r2SCAN gives tantalum carbide (Ta₇C) in No. 12 a unit-cell volume of 531.5 Å³ and a number of atoms in the cell of 32.
MACE-MPA-0 (machine-learned potential) predicts that Br₂Li₅N in No. 71 has a unit-cell volume (16 atoms) of 277.3 Å³.
PET-OMat-S (machine-learned potential) gives zirconium tungsten molybdenum nitride (ZrWMo₂N₄) in No. 164 a unit-cell volume of 84.91 Å³ and a number of formula units Z of 1.
PBEsol0+SOC predicts that S₃SeSnSr₂ in No. 40 has a unit-cell volume of 762.4 Å³ and a number of atoms in the cell of 28.
PBEsol predicts that yttrium bismuth oxide (YBiO₄) in No. 141 has a unit-cell volume (Z = 4) of 369.8 Å³ and a volume per atom of 15.41 Å³.
r2SCAN predicts that MoNiAu2 in P4mm has a unit-cell volume of 60.58 Å³ and a number of atoms in the cell of 4.
PBE gives Cd₃S₂Se₃TeZn₃ in No. 157 a unit-cell volume (Z = 1) of 315.2 Å³ and a volume per atom of 26.27 Å³.
r2SCAN gives Fe₅IrAl₆ intermetallic in No. 65 a unit-cell volume (24 atoms) of 305.5 Å³ and a volume per atom of 12.73 Å³.
r2SCAN predicts that Sn2Ge3STe4 in C2/m has a unit-cell volume of 549.4 Å³ and a number of formula units Z of 2.
SevenNet-0 (machine-learned potential) predicts that indium gallium nitride (InGa₂N₃) in No. 8 has a unit-cell volume (24 atoms) of 314.2 Å³.
r2SCAN gives Sc₅Ir₄Pd intermetallic in No. 123 a unit-cell volume of 169.4 Å³ and a number of formula units Z of 1.
r2SCAN predicts that Cs5AuSn4 in P-1 has a unit-cell volume (20 atoms) of 986.0 Å³.